At the BLYP level, HfGeTiSiO8 (I-4m2) shows a conventional cell volume of 281.9 Å³ and a number of atoms in the cell of 24.
According to PET-OMat-S (machine-learned potential), Hf$_{2}$Te (hafnium telluride) (I4/mmm) has a unit cell volume (6 atoms) of 132.8 Å³.
At the r²SCAN level, NaGd4H3Br8 (Pm) shows a unit-cell volume of 403.2 Å³ and a number of atoms in the cell of 16.
According to rev-vdW-DF2, H$_{4}$Hg$_{2}$As$_{2}$BrCl (Pmm2) has a volume of the unit cell (Z = 1) of 214.5 Å³.
According to r²SCAN, SrP$_{2}$N$_{4}$ (I$\bar{4}$) has a unit cell volume of 181.0 Å³, a number of formula units Z of 2 and a volume per atom of 12.93 Å³.
According to r²SCAN+rVV10, CaPt$_{3}$O$_{6}$ (calcium platinum oxide) (Cmmm) has a cell volume V (20 atoms) of 235.4 Å³.
At the GFN1-xTB (tight binding) level, Ti$_{4}$C$_{3}$ (titanium carbide) (Cmmm) shows a unit cell volume of 155.3 Å³, a number of atoms in the cell of 14 and a volume per atom of 11.09 Å³.
At the r²SCAN level, Sc$_{2}$TeS$_{2}$ (R$\bar{3}$m) shows a unit cell volume (hexagonal axes, Z = 3) of 381.3 Å³ and a volume per atom of 25.42 Å³.
According to r²SCAN, ReCaO$_{4}$Cl (C2/m) has a volume of the conventional unit cell of 583.0 Å³ and a number of formula units Z of 4.
At the r²SCAN+D3(BJ) level, AlB$_{4}$N$_{3}$As$_{2}$ (Cm) shows a unit cell volume of 266.5 Å³ and a number of formula units Z of 2.
At the PBE+D3(BJ) level, zinc-blende gallium antimonide shows a unit cell volume (8 atoms) of 230.0 Å³ and a volume per atom of 28.75 Å³.
According to r²SCAN, Fe7Ge (P4/mmm) has a unit cell volume (Z = 1) of 96.40 Å³ and a volume per atom of 12.05 Å³.
At the r²SCAN level, PrPdSn (Pnma) shows a unit cell volume of 287.2 Å³ and a number of atoms in the cell of 12.
At the GGA-PBE level, TaNbN2 (P-3m1) shows a cell volume (16 atoms) of 174.6 Å³.
According to GGA-PBEsol, In$_{3}$AsSb$_{2}$ (I$\bar{4}$m2) has a volume of the unit cell (Z = 2) of 385.6 Å³ and a volume per atom of 32.13 Å³.
At the r²SCAN level, ZrReSi (zirconium rhenium silicide) (P$\bar{6}$2m) shows a volume of the unit cell (9 atoms) of 144.1 Å³.
At the PET-MAD-S 1.6 (machine-learned potential) level, ordered Hf$_{0.75}$Ti$_{0.25}$Si$_{2}$ (C222) shows a unit cell volume of 372.6 Å³, a number of atoms in the cell of 24 and a volume per atom of 15.52 Å³.
According to r²SCAN, Zr$_{3}$GeO$_{8}$ (P$\bar{4}$3m) has a volume of the conventional unit cell of 130.0 Å³, a number of atoms in the cell of 12 and a volume per atom of 10.84 Å³.
According to vdW-DF-C09, TiCl3 (P-31m) has a conventional cell volume of 174.6 Å³, a number of formula units Z of 2 and a volume per atom of 21.82 Å³.
According to CHGNet 0.3.0 (machine-learned potential), Cs2PbSe3 (C2/m) has a unit-cell volume of 1035 Å³, a number of atoms in the cell of 24 and a volume per atom of 43.13 Å³.
According to GGA-PBEsol, intermetallic CaCuSn (P4/nmm) has a cell volume of 135.4 Å³, a number of atoms in the cell of 6 and a volume per atom of 22.56 Å³.
At the r²SCAN level, Zn$_{4}$S$_{3}$Se (Cm) shows a unit cell volume of 325.0 Å³ and a number of formula units Z of 2.
At the r²SCAN level, Ga$_{4}$NAs$_{2}$Sb (I$\bar{4}$2m) shows a unit cell volume of 326.6 Å³, a number of formula units Z of 2 and a volume per atom of 20.41 Å³.
According to HSE06, Bi$_{2}$BaS$_{2}$O$_{4}$ (C2) has a volume of the conventional unit cell (18 atoms) of 366.3 Å³.
At the GGA-PBEsol level, Ti$_{8}$C$_{2}$N$_{3}$ (C2/m) shows a cell volume V of 301.7 Å³ and a number of formula units Z of 2.
At the r²SCAN level, ZnCd$_{2}$Se$_{2}$Te (I$\bar{4}$m2) shows a cell volume V of 343.4 Å³ and a number of formula units Z of 2.
At the GGA-PBEsol level, intermetallic ZrPtNi$_{4}$ (F$\bar{4}$3m) shows a volume of the unit cell of 300.1 Å³ and a number of formula units Z of 4.
According to SevenNet-l3i5 (machine-learned potential), AgGa4 (P-6m2) has a conventional cell volume (10 atoms) of 185.8 Å³.
At the r²SCAN+rVV10 level, In$_{2}$HSe$_{3}$I (Cm) shows a unit cell volume of 747.6 Å³, a number of formula units Z of 4 and a volume per atom of 26.70 Å³.
At the GGA-PBE level, zirconium disilicide (ZrSi$_{2}$) (Pnma) shows a cell volume V (12 atoms) of 204.2 Å³ and a volume per atom of 17.02 Å³.
According to MACE-MPA-0+D3(BJ) (machine-learned potential), alpha-uranium trioxide (P$\bar{3}$m1) has a volume of the conventional unit cell (Z = 1) of 52.38 Å³.
At the r²SCAN level, intermetallic La$_{2}$PdCu$_{3}$ (Fmmm) shows a unit cell volume (Z = 8) of 1013 Å³ and a volume per atom of 21.10 Å³.